Computed values

Q: What does PBEsol give for FeTe [Fm-3m, no. 225] (remark: not the ground state)?
A: The unit cell volume is 151.6 Å³ and the number of formula units Z is 4.

Task: estimate the PET-MAD-S 1.6 (machine-learned potential) result for ordered Zr0.25Ti0.75N [Pm-3m, no. 221].
Answer: unit-cell volume 82.46 Å³ and number of atoms in the cell 8

Task: estimate the PBEsol result for PtNiAs [P4/nmm, no. 129].
Answer: conventional cell volume (Z = 2) 84.05 Å³ and volume per atom 14.01 Å³

Q: What does LDA give for Sr2RhH5 [I4mm, no. 107]?
A: The cell volume V is 206.7 Å³, the number of formula units Z is 2 and the volume per atom is 12.92 Å³.

Q: What does r2SCAN give for CsAg [Pm-3m, no. 221]?
A: The cell volume (Z = 1) is 87.24 Å³.

Task: estimate the PET-MAD-S 1.6 (machine-learned potential) result for HfTi2TaSi8 [Pm, no. 6].
Answer: unit cell volume 176.8 Å³ and number of atoms in the cell 12

Q: What does PET-MAD-S 1.6 (machine-learned potential) give for TiHfCN [P4/mmm, no. 123]?
A: The unit-cell volume is 44.02 Å³ and the number of atoms in the cell is 4.

Q: What does rVV10 give for ordered Cd0.25Zn0.75O [R-3m, no. 166]?
A: The unit cell volume (hexagonal axes, 24 atoms) is 268.0 Å³ and the volume per atom is 11.17 Å³.

Q: What does PBEsol give for TiGa [P4/nmm, no. 129]?
A: The unit cell volume is 63.76 Å³ and the number of atoms in the cell is 4.

Task: estimate the r2SCAN+D4 result for (SOCl2)(PO2Cl3) [P1].
Answer: unit cell volume (Z = 1) 230.9 Å³

Q: What does LDA give for CaFeIrGe2 [I-4m2, no. 119]?
A: The conventional cell volume is 164.1 Å³ and the number of atoms in the cell is 10.

Task: estimate the r2SCAN result for SrC4O4 [C2/m, no. 12].
Answer: unit-cell volume (Z = 2) 256.5 Å³ and volume per atom 14.25 Å³